Calculated properties

tantalum trichloride (TaCl3) (P-62m, No. 189) | r²SCAN+rVV10 | unit-cell volume: 195.4 Å³ | number of formula units Z: 2 | volume per atom: 24.43 Å³
Ti3HfO8 (C2/m, No. 12) | PET-OMat-S+D3(BJ) (machine-learned potential) | unit cell volume: 263.9 Å³ | number of formula units Z: 2
Zr2PdH2 (I4/mmm) | DFT (r2SCAN) | volume of the unit cell (Z = 2): 129.0 Å³
PtSc2 (Pnma, No. 62) | DFT (PBE) | unit cell volume (Z = 4): 246.5 Å³
Zn3Hg2S4Se (I-4m2, No. 119) | DFT (PBEsol) | unit cell volume (20 atoms): 442.5 Å³
AuCaSrSb (I-4m2, No. 119) | DFT (r2SCAN) | conventional cell volume: 227.8 Å³ | number of formula units Z: 2
Al2GaCo (Cmcm, No. 63) | DFT (LDA) | volume of the unit cell: 216.2 Å³ | number of atoms in the cell: 16
Ir2Mn2LaAs12 (C2/m, No. 12) | DFT (PBEsol) | volume of the unit cell: 611.6 Å³ | number of atoms in the cell: 34
sodium hydride (NaH) (P6_3/mmc, No. 194) | DFT (LDA) | conventional cell volume: 52.65 Å³ | number of atoms in the cell: 4 | volume per atom: 13.16 Å³
tantalum digermanide (TaGe2) (P6_222, No. 180) | vdW-DF3-opt2 | unit cell volume (9 atoms): 145.1 Å³
ordered W0.75Mo0.25N (Pm, No. 6) | r²SCAN+SOC | unit-cell volume: 93.48 Å³ | number of atoms in the cell: 8
indium monosulfide (InS) (Fm-3m, No. 225) | DFT (PBE) | cell volume (8 atoms): 184.4 Å³ | volume per atom: 23.05 Å³
Zn4Co5 (I4/mmm, No. 139) | DFT (r2SCAN) | unit-cell volume: 213.1 Å³ | number of formula units Z: 2
TiV3C2Ge2 (P3m1, No. 156) | DFT (r2SCAN) | conventional cell volume (Z = 1): 96.71 Å³ | volume per atom: 12.09 Å³
Ca4RuN4 (P-1) | DFT (PBEsol) | conventional cell volume (Z = 2): 266.5 Å³
antimony sulfide (Sb2S3) (Pnma, No. 62) | SevenNet-0+D3(BJ) (machine-learned potential) | volume of the conventional unit cell (Z = 4): 454.8 Å³
Sn2Mn2Ba5Te3 (I4/mmm, No. 139) | DFT (r2SCAN) | volume of the unit cell (Z = 2): 916.6 Å³
CaCe2NdAl3SiO12 (C2/c) | r²SCAN+U | cell volume (Z = 4): 829.6 Å³
Zr2MnZn (P4/mmm) | SevenNet-l3i5 (machine-learned potential) | conventional cell volume: 71.52 Å³ | number of formula units Z: 1 | volume per atom: 17.88 Å³
CaMg2N2 (P-3m1) | RPBE | conventional cell volume (Z = 1): 70.11 Å³ | volume per atom: 14.02 Å³
AlGaIn2P4 (R3m, No. 160) | DFT (LDA) | volume of the unit cell (hexagonal axes): 541.5 Å³ | number of formula units Z: 3
Mn2Ti3Zr (P4/mmm, No. 123) | AM05 | unit cell volume: 89.97 Å³ | number of formula units Z: 1 | volume per atom: 15.00 Å³
Mg2SiGeP4 (I-4) | DFT (PBEsol) | conventional cell volume (16 atoms): 341.0 Å³
silver metavanadate (AgVO3) (C2/m, No. 12) | DFT (r2SCAN) | unit cell volume: 285.8 Å³ | number of formula units Z: 4